{"formula": "Nb8PdSi2Sb4", "sg": "I-42m", "xc": "r2SCAN meta-GGA", "imaginary part of the interband dielectric function at 3 eV": 16, "imaginary part of the interband dielectric function at 5 eV": 12}
{"formula": "MnVP₂O₈F₂", "sg": "P1̄", "xc": "r2SCAN+U and HSE06", "highest infrared-active longitudinal optical mode frequency [cm⁻¹]": 1219}
{"formula": "Sc₄AsS₂", "sg": "Cmcm", "xc": "r2SCAN meta-GGA", "spectral reflectance R(λ) at 450 nm [%]": 36, "spectral reflectance R(λ) at 550 nm [%]": 42, "spectral reflectance R(λ) at 633 nm [%]": 45, "spectral reflectance R(λ) at 650 nm [%]": 46}
{"formula": "CrZn₂S₄", "sg": "Ama2", "xc": "r2SCAN+rVV10", "magnetic moment [μB/atom]": 0.3}
{"formula": "Cu2BeSiTe4", "sg": "I-42m", "xc": "r2SCAN+rVV10", "electric field gradient Vzz at Cu [×10²¹ V/m²]": -1.41, "(Vxx − Vyy)/Vzz at the Cu site": 0.00, "absolute value of the nuclear quadrupole coupling constant of copper [MHz]": 7.51, "highest NQR transition frequency for Cu [MHz]": 3.75, "electric field gradient Vzz at Be [×10²¹ V/m²]": 0.049, "(Vxx − Vyy)/Vzz at the Be site": 0.00}
{"formula": "film of TiAlN₂(001) [rock salt (100)] on InF₃(112̄0), coincidence cell 2", "xc": "r2SCAN+rVV10", "d_min (film–substrate) [Å]": 1.81, "interface dipole Δ [eV]": -4.13}
{"formula": "CuBeSeTe", "sg": "Cc", "xc": "DFT (PBEsol)", "formation enthalpy [eV per atom]": -0.3}
{"formula": "RuSc₂La", "sg": "P4/mmm", "xc": "r2SCAN meta-GGA", "average QTAIM charge of La [e]": -0.24, "average QTAIM charge of Sc [e]": 1.27, "average QTAIM charge of Ru [e]": -2.30}
{"formula": "ZnSe/In₀.₂₅Ga₀.₇₅As heterojunction, pseudomorphic on GaAs(110)", "xc": "HSE06+SOC", "remark": "this method failed a lab check: barrier for electrons", "conduction band offset ΔEc (positive if lower in ZnSe) [eV]": -0.241}
{"formula": "GaVO₄ (gallium vanadate)", "sg": "Cmcm", "case": "+1.5% uniaxial strain parallel to [100]", "xc": "PET-OMat-S+D3(BJ) (machine-learned potential)", "cell volume per atom [Å^3/atom]": 12}
{"formula": "IrMo₂O₆", "sg": "P3̄m1", "case": "under an applied pressure of 5 GPa", "xc": "HSE06 hybrid DFT", "remark": "not the ground state", "magnetic moment [μB/atom]": 0.4}
{"formula": "SnU₂Tl₂Se₆", "sg": "C2/m", "xc": "r2SCAN+rVV10", "Tl 6s orbital occupancy per atom": 1.9, "occupied Tl 6s band center relative to the Fermi level [eV]": -5.07, "Tl 6p orbital occupancy per atom": 0.9, "U 6d orbital occupancy per atom": 2.4, "U 5f orbital occupancy per atom": 2.9, "occupied U 5f band center relative to the Fermi level [eV]": -1.00}
{"formula": "Ni₂BaS₄", "sg": "P2₁/m", "xc": "r2SCAN meta-GGA", "nearest-neighbour spacing d(S–S) [Å]": 2.11, "dNN(Ni–S) [Å]": 2.19, "dNN(Ba–S) [Å]": 3.17}
{"formula": "Ba2AgGa", "sg": "R3m", "xc": "r2SCAN+rVV10", "magnetic moment [μB/atom]": 0.0}
{"formula": "Ti4AgAl3", "sg": "Pmmm", "xc": "DFT (PBEsol)", "lowest ω_opt(Γ) (< 0 if imaginary) [cm⁻¹]": 114.6, "electron-phonon coupling parameter": 0.374, "electronic MFP λe (T = 300 K) [nm]": 4.056}
{"formula": "CdCu₂GeSeS₃ (010)", "sg": "Cm", "case": "outermost layer CuS, subsurface CdGeSeS, from the bulk band edges", "xc": "HSE06 hybrid DFT", "surface IP [eV]": 6.1}